Simulation summary

* Ag1 F6 Pd1 (P-1), T = 300 K: r2SCAN intragrain lattice thermal conductivity along a for a grain size of 100 nm 1.8 W m-1 K-1, lattice thermal conductivity κL of an individual 100 nm crystallite along the b axis 1.9 W m-1 K-1, lattice thermal conductivity κL of an individual 100 nm crystallite along the c axis 2.3 W m-1 K-1
* Ba1 P2 Sn2 (R-3m): r²SCAN+rVV10 minimum site-exchange energy of two unlike atoms 1.29 eV
* Mo2 Ni3 O11 Se1 (P-1): HSE06 largest unsigned sphere-projected magnetic moment among nickel sites 1.71 μ_B, largest unsigned sphere-projected magnetic moment among oxygen sites 0.11 μ_B
* SiO₂(001) (P4₁2₁2) on tetragonal MoO₂(001): r²SCAN+rVV10 (remark: this method missed its lab check) out-of-plane high-frequency dielectric constant of the film 2.25
* Tl3PrNd2Se6 (C2/m): r²SCAN+rVV10 avg. Bader charge (Tl) 0.57 e, avg. Bader charge (Pr) 1.87 e, avg. Bader charge (Nd) 1.86 e, avg. Bader charge (Se) -1.22 e
* K1 La1 Se4 Si1 (P2₁), T = 600 K: r²SCAN+rVV10 lattice thermal conductivity κL 0.40 W m-1 K-1, isotope-pure lattice thermal conductivity (LTC) 0.41 W m-1 K-1, lattice thermal conductivity at a grain size of 100 nm 0.38 W m-1 K-1, lattice heat diffusivity 0.29 mm²/s, isochoric heat capacity per unit volume 1.41 MJ/(m³ K), anharmonic phonon line width in % of frequency (heat-capacity-weighted average) 7.8
* FeCr2O8(NO2) (C2/m): r²SCAN+U+rVV10 energy above hull (E_hull) 65 meV/atom, D_calc 3.19 g cm⁻³
* K2Sn2O3 (I213), (100) surface: r²SCAN+rVV10 surface energy γ 0.69 J m-2
* Mg2 O5 S1 (C2/m): r2SCAN bulk elastic modulus 65 GPa
* Fe1 Hf1 O6 Sr2 (C2/m): r²SCAN+U volume scaling exponent of the magnetic moment 0.33, K 161 GPa
* Rb2ZnSi2O6 (C2221): r²SCAN shifted to the HSE06 gap static refractive index n(0) 1.60, ε_inf 2.57, RI at 589 nm 1.61, double refraction at long wavelengths 0.009, 589 nm birefringence 0.009, Abbe number 68
* Ag1 Ba2 Bi4 Rh3 (P-4m2): r²SCAN+rVV10 interband part of Im ε(ω) at a photon energy of 0.5 eV 56, interband part of Im ε(ω) at a photon energy of 0.75 eV 42, interband part of Im ε(ω) at a photon energy of 1 eV 25, interband part of Im ε(ω) at a photon energy of 1.25 eV 22, interband part of Im ε(ω) at a photon energy of 1.5 eV 14, interband part of Im ε(ω) at a photon energy of 2 eV 8.6